At the r2SCAN level, PdRh4Mo5 (No. 123) shows a minimum Mo–Mo interatomic distance of 2.72 Å, a shortest Mo–Rh bond length of 2.72 Å, a minimum Pd–Pd interatomic distance of 2.72 Å and a minimum Rh–Rh interatomic distance of 2.72 Å.

According to r²SCAN+rVV10, ScLa3O (No. 221) has a surface energy of the most stable facet and termination of 1.06 J/m^2 and a WF of the most easily formed facet in its most stable termination of 2.81 eV.

According to HSE06, the (001) surface of NbTbBa2O6 (No. 87) (O-terminated, with 2 Ba beneath, from the bulk band edges) (remark: 4f levels left out) has a valence band maximum below the vacuum level of 4.83 eV.

At the r²SCAN+rVV10 level, CdI2-type SnSe2 shows a square root of the per-axis mean-square displacement (MSD) of Sn at 298 K of 0.118 Å and a square root of the per-axis mean-square displacement (MSD) of Se at 298 K of 0.117 Å.

At the PBEsol level, RhCo (No. 62) (remark: without LO-TO splitting) shows an ω_max(Γ) of 271 1/cm.

At the r2SCAN level, GaAu6Sr2Si (No. 166) shows an unscreened free-carrier plasma energy ħω_p of 4.67 eV, a smallest principal value of unscreened ħω_p of 3.74 eV, a lowest plasmon energy of 9.93 eV, a plasmonic figure of merit −ε′/ε″ at 633 nm of 0.63, a solar absorptance α_s (opaque) of 35 % and a visible light transmittance of a 10 nm film of 34 %.

According to HSE06, ZnNi2Pt (No. 119) has a lowest Γ-point phonon frequency excluding acoustic modes (imaginary reported as negative) of -234.5 1/cm.

At the HSE06 level, RbLuO2 (No. 166) (on the lattice of LuAuO2) shows an average nearest-neighbor distance of 2.181 Å and an average distance from the Rb site to its 2 nearest neighbors of 2.215 Å.

At the HSE06 level, Cd4OHS3Cl (No. 11) shows a calculated minimum direct band gap of 2.42 eV and a calculated fundamental gap including spin–orbit effects of 2.41 eV.

According to r²SCAN+U, Fe3Co2P6TeO24 (No. 1) has a saturation magnetization of 0.053 T.

According to PBEsol, Au4Nb (No. 87) has a lowest Γ-point phonon frequency excluding acoustic modes (imaginary reported as negative) of 82.41 1/cm.

According to rev-vdW-DF2, Ag2In3 (P-3m1) has a lowest Γ-point phonon frequency excluding acoustic modes (imaginary reported as negative) of 43.75 1/cm.